Calculations on orthorhombic BaMnF5 [#19] with DFT-r2SCAN yield a total magnetization of 4.00 μB per formula unit.
With DFT-r2SCAN, we obtain for monoclinic MnFeF6 [#15] a total magnetization of 0.00 μB per formula unit.
With DFT-r2SCAN, we obtain for orthorhombic Ti3SiC [#63] a total magnetization of 0.00 μB per formula unit.
With DFT-r2SCAN, we obtain for hexagonal Hf2BeB3 [#187] a total magnetization of 0.00 μB per formula unit.
With DFT-PBEsol, we obtain for Ba5Mg30P7 [P4/mmm] a total magnetization of 0.00 μB per formula unit.
Calculations on monoclinic ScTa3 [#12] with DFT-r2SCAN (remark: the magnetic order is undecided) yield a total magnetization of 0.65 μB per formula unit.
Calculations on tetragonal Zn2AuAlTe4 [#121] with DFT-r2SCAN yield a total magnetization of 0.00 μB per formula unit.
Calculations on trigonal InRu2O6 [#164] with DFT-r2SCAN yield a total magnetization of 0.00 μB per formula unit.
Calculations on cubic Cu2O [#224] with HSE06+D3 yield a total magnetization of 0.00 μB per formula unit.
With DFT-HSE06, we obtain for HfFe2Pd9 [P-3m1] (remark: not the ground state) a total magnetization of 8.79 μB per formula unit.
With DFT-r2SCAN, we obtain for SiO2 [I4/mcm] a total magnetization of 0.00 μB per formula unit.
With DFT-r2SCAN, we obtain for NaTl4 [C2/m] a total magnetization of 0.00 μB per formula unit.
Calculations on trigonal Li2PbCl6 [#163] with r²SCAN+rVV10 yield a total magnetization of 0.00 μB per formula unit.
Calculations on monoclinic SrScO [#10] with DFT-r2SCAN yield a total magnetization of 0.2 μB per formula unit.
With r²SCAN+rVV10, we obtain for tetragonal Sn(O2)2 [#141] a total magnetization of 0.00 μB per formula unit.
Calculations on monoclinic EuGe2I6 [#12] with r²SCAN+rVV10 yield a total magnetization of 7.00 μB per formula unit.
With HSE06+D3, we obtain for orthorhombic NaAgF4 [#36] a total magnetization of 0.00 μB per formula unit.
With DFT-r2SCAN, we obtain for tetragonal MoGa2Si [#123] a total magnetization of 0.00 μB per formula unit.
Calculations on triclinic InGa7O12 [#2] with DFT-HSE06 yield a total magnetization of 0.00 μB per formula unit.
Calculations on orthorhombic Y2Rh2CoSn5 [#36] with DFT-PBE yield a total magnetization of 0.00 μB per formula unit.
With DFT-HSE06, we obtain for cubic V4CuTe8 [#216] a total magnetization of 7.00 μB per formula unit.
With r²SCAN+U+rVV10, we obtain for triclinic MnV3(OH)12 [#1] a total magnetization of 10.00 μB per formula unit.
With DFT-r2SCAN, we obtain for double perovskite Ba2CdWO6 a total magnetization of 0.00 μB per formula unit.
With DFT-r2SCAN, we obtain for La2Fe3Si4 [Cmcm] a total magnetization of 0.00 μB per formula unit.
With HISS, we obtain for cubic CoNi7 [#225] a total magnetization of 8.18 μB per formula unit.
Calculations on monoclinic InTeI [#14] with optB86b-vdW yield a total magnetization of 0.00 μB per formula unit.
With SCAN, we obtain for rhombohedral V2IrNiSi2 [#160] (remark: another spin order may be lower) a total magnetization of 1.00 μB per formula unit.
Calculations on trigonal LaMgAgAs2 [#156] with r²SCAN+rVV10 yield a total magnetization of 0.00 μB per formula unit.
Calculations on monoclinic CrMnAlSb [#4] with r²SCAN+rVV10 (remark: another spin order may be lower) yield a total magnetization of 5.03 μB per formula unit.
With DFT-HSE06, we obtain for Y2CI2 [P-3m1] a total magnetization of 0.00 μB per formula unit.
With r²SCAN+U, we obtain for triclinic InU3O10 [#2] a total magnetization of 0.00 μB per formula unit.
With r²SCAN+U, we obtain for triclinic Sr3Co2O7 [#2] a total magnetization of 0.00 μB per formula unit.